| compound | symmetry | theory | mean atoms-in-molecules (AIM) basin volume for Ba [Å³] | mean atoms-in-molecules (AIM) basin volume for Ag [Å³] | mean atoms-in-molecules (AIM) basin volume for Ge [Å³] |
|---|---|---|---|---|---|
| BaAgGe | Pmma | r2SCAN | 28.9 | 29.8 | 28.2 |